Calculated properties

Zn₈Au₃Ba₃ in Immm, #71; r2SCAN meta-GGA; V/N: 24 Å³/atom
orthorhombic perovskite lanthanum gallate, free holes; r2SCAN with spin–orbit coupling; highest power factor normalised by the relaxation time at 300 K: 45 ×10¹⁰ W/(m K² s); highest power factor normalised by the relaxation time at 600 K: 59 ×10¹⁰ W/(m K² s); highest power factor normalised by the relaxation time at 900 K: 61 ×10¹⁰ W/(m K² s)
Zn₆CdS₇ in R3m, #160; GGA-PBEsol; min. optical phonon freq. at Γ (imag. as negative): 31.86 cm^-1; average ε∞: 6.173; directionally averaged long-wavelength refractive index: 2.485
non-crystalline 63.9La₂O₃·36.1TiO₂; r2SCAN+rVV10 (remark: a learned potential made the glass); dens.: 5.826 g/cm³; modulus of elasticity in tension: 85.723 GPa; average cation coordination number: 6.355; average bond length d_avg: 2.372 Å; energy of formation ΔEf: -3.661 eV/atom
baddeleyite-type hafnia, defect pair of a Hf vacancy and a Zr-for-Hf substitution; r2SCAN meta-GGA (remark: Zr_Hf–v_Hf(-4) may not be converged); relative energy of the most stable configuration found at 4.54 Å separation (q = -4, closest pair set to zero): 0.15 eV
Sc₂Ge₂O₇ (scandium pyrogermanate) in P2₁/c, #14; r2SCAN meta-GGA; crystallographic density Dx: 4.22 g/cm³; energy above the convex hull of competing phases: 79 meV atom⁻¹; cohesive energy of the solid: 5.94 eV/atom
ordered Sr₀.₂₅Ca₀.₇₅Te in Cmmm, #65, calculated at 600 K; r2SCAN+rVV10; lattice component of thermal conductivity (κl): 3.5 W/m·K; isotope-pure lattice thermal conductivity (LTC): 3.5 W/m·K; lattice thermal conductivity including grain-boundary scattering (100 nm grains): 2.3 W/m·K; phononic thermal diffusivity: 2.8 mm²/s; isochoric volumetric heat capacity: 1.24 MJ/(m³ K); Cv-weighted anharmonic phonon linewidth as % of frequency: 3.6
non-crystalline Ge₁₄Te₁₁Se₇₅; r2SCAN with HSE06's shift (remark: a learned potential made the glass); n (λ = 1550 nm): 2.744
In₂AgAsSe₂ in I4̄m2, #119; GGA-PBEsol; bulk modulus B0: 54 GPa
Ga₃InP₃As in R3m, #160; CHGNet 0.3.0+D3(BJ) (machine-learned potential); min. optical phonon freq. at Γ (imag. as negative): 21.04 cm^-1
ScNi2Cu4 in I4/mmm; r2SCAN meta-GGA; unscreened intraband plasma energy: 4.16 eV; smallest principal value of unscreened ħω_p: 3.20 eV; lowest volume plasmon energy Ep: 11.66 eV; quasi-static Q_LSPR (−ε1/ε2) at 633 nm: 0.31; solar absorptivity of the opaque material: 35 %; visible transmittance T_vis at a film thickness of 10 nm: 27 %
AlCu₃Pt₁₂ in P4/mmm, #123; r2SCAN meta-GGA; ρλ along the worst axis: 9.87 ×10⁻¹⁶ Ω m²